DFT results

Compound & Symmetry & System & Method & Remark & Result & measured \\
\hline
K3Zn2F7 & I4/mmm & Zn on K's site, site 4e at 0 0 0.18, in the growth that favours it most & r2SCAN with HSE06 band edges & - & formation energy E$_{f}$ of the defect with charge +1 for a Fermi level at the top of the valence band -2.30 eV; formation energy E$_{f}$ of the defect with charge 0 for a Fermi level at the top of the valence band 2.54 eV; formation energy E$_{f}$ of the defect with charge -1 for a Fermi level at the top of the valence band 6.90 eV & - \\
SrLaB$_{12}$ & P4/mmm, tetragonal & - & DFT-r2SCAN & - & stiffness coefficient c$_{11}$ 466 GPa; stiffness coefficient c$_{12}$ 19.7 GPa; stiffness coefficient c$_{13}$ 18.6 GPa; stiffness coefficient c$_{33}$ 463 GPa; stiffness coefficient c$_{44}$ 91.3 GPa; stiffness coefficient c$_{66}$ 90.5 GPa & - \\
VOBr & Pmmn & - & r2SCAN+U+rVV10 & - & energy above the convex hull 0.0 meV per atom; density 4.51 g/cm^3 & density 4.53 g/cm³ (X-ray density) \\
Ca$_{2}$YAgTe$_{4}$ & I4/mmm, tetragonal & - & DFT-HSE06 & - & computed smallest valence-to-conduction band separation at the same k-point 2.07 eV & - \\
Cs$_{4}$Pa$_{3}$Si$_{4}$O$_{17}$ & C2/m, monoclinic & - & DFT-r2SCAN & - & degree of transport spin polarisation 100 % & - \\
Sr$_{5}$Pd$_{2}$Au & I4/mcm, tetragonal & - & DFT-r2SCAN & - & Sr 4d contribution to N(E$_{F}$) in states per eV per Sr atom 0.66; Pd 4d contribution to N(E$_{F}$) in states per eV per Pd atom 0.11; Au 5d contribution to N(E$_{F}$) in states per eV per Au atom 0.043 & - \\
VCr$_{2}$ & Cmcm, orthorhombic & - & DFT-r2SCAN & - & distance between nearest chromium atoms 2.53 Å; V–Cr nearest-neighbor distance 2.54 Å & - \\
RuAl$_{7}$ & Fmmm, orthorhombic & - & DFT (LDA) & doubtful: the average over energy may be far from the value at the Fermi level itself, and can even change the other way & density of states within about 0.2 eV of the Fermi energy 0.372 states/eV per atom & - \\
tantalum bismuth aluminum niobium oxide glass (Bi/(Ta+Bi+Al+Nb) = 0.3, Al/(Ta+Bi+Al+Nb) = 0.12, Nb/(Ta+Bi+Al+Nb) = 0.08) & - & - & r2SCAN+rVV10 & a learned potential made the glass & amorphous limit of thermal conductivity (Cahill–Pohl) at 300 K 0.67 W/mK; high-temperature minimum thermal conductivity (Cahill model) 0.71 W/mK; longitudinal elastic wave speed 3.66 km/s; v$_{T}$ 1.95 km/s & - \\
Mg2TeSe & I-42d & Te vacancy & DFT-HSE06 & - & (0/2+) transition level above the valence band 1.81 eV; (0/2+) transition level below the conduction band 1.46 eV; (-/0) acceptor level above the valence band 3.10 eV; (-/0) acceptor level below the conduction band 0.17 eV & - \\
La$_{2}$PtGa(010) slab & P2$_{1}$/m, monoclinic & thickness t = 13.0 Å & DFT-HSE06 & - & density of states within about 0.2 eV of the Fermi energy 0.812 states/eV per atom & - \\
Fe$_{3}$Cu & P6$_{3}$/mmc, hexagonal & - & DFT-PBEsol & - & softest optical mode frequency at q = 0 (negative if unstable) 141.9 1/cm & - \\
GaAs (100) [F$\bar{4}$3m]/ZnSe (100) [F$\bar{4}$3m], coincidence cell 2 & - & - & r2SCAN+rVV10 & - & closest atomic contact across the interface 2.39 Å & - \\
Mg$_{2}$AgAuO$_{4}$ & Cmmm, orthorhombic & - & LDA (VWN) & - & density of states within about 0.4 eV of the Fermi energy 0.301 states/eV per atom & - \\
CoNi6Ga & R-3m & double counting: fixed, bands: pbesol, kelvin: 600 & PBEsol+DMFT at 600 K with a fixed double counting & - & smaller of the magnetic-ion shares of the valence and conduction band edge states in DMFT, taken as 0 when no gap exists or a wide band sets it 0.00 % & - \\
Cu$_{2}$NiAsO$_{6}$ & C2/c, monoclinic & - & r2SCAN+U & - & energy above the convex hull 109 meV per atom; density 5.97 g/cm^3 & - \\
RhGeSbO6 & P-31c & - & DFT-r2SCAN & - & E(VB) − E(VB−1) 0.29 eV & - \\
TiCu4In & F-43m & - & DFT-r2SCAN & - & average atomic basin volume of titanium from Bader analysis 11.4 Å3; average atomic basin volume of copper from Bader analysis 13.3 Å3; average atomic basin volume of indium from Bader analysis 18.4 Å3 & - \\
bilayer with In2Se3-tet on top of PtSSe & - & - & r2SCAN+rVV10 with HSE06 band edges & this method failed a lab check: barrier for holes & VBM of the bottom layer relative to the top layer -0.500 eV & - \\
ZnBeS$_{2}$ & Pmn2$_{1}$, orthorhombic & T = 600 K & DFT-r2SCAN & - & a-axis κ$_{ph}$ within one 100 nm crystallite 6.2 W/mK; phonon thermal conductivity in the b direction inside one 100 nm grain 3.6 W/mK; c-axis lattice thermal conductivity of a single 100 nm grain 4.0 W/mK & - \\
Sc$_{4}$AgAl$_{3}$ & I4/mmm, tetragonal & - & DFT-r2SCAN & - & principal component of the electric field gradient at the scandium site 0.42 ×10²¹ V/m²; (V$_{xx}$ − V$_{yy}$)/V$_{zz}$ at the Sc site 0.73; size of the Sc NMR quadrupolar coupling C$_{Q}$ 2.26 MHz; maximum scandium nuclear quadrupole resonance (NQR) frequency 0.457 MHz; principal component of the electric field gradient at the silver site -0.81 ×10²¹ V/m²; (V$_{xx}$ − V$_{yy}$)/V$_{zz}$ at the Ag site 0.00 & - \\
Sr2Ga2O5 & C2/m & - & DFT-PBEsol & - & softest optical mode frequency at q = 0 (negative if unstable) 107.8 1/cm; direction-averaged lattice contribution to the thermal conductivity at 300 K 3.693 W/mK; κ$_{l}$,avg (300 K, no isotope scattering) 3.699 W/mK & - \\
ErSi & Cmcm, orthorhombic & - & DFT-r2SCAN & - & superconducting transition temperature for μ* = 0.10 without 4f moments 0.00 K; superconducting transition temperature for μ* = 0.16 without 4f moments 0.00 K & - \\
CrB-type ZrAl & - & - & DFT-r2SCAN & - & L* (CIELAB colour) 74; colour parameter a* 2; b* coordinate in CIELAB colour space 2; CIELAB chroma C* 3 & - \\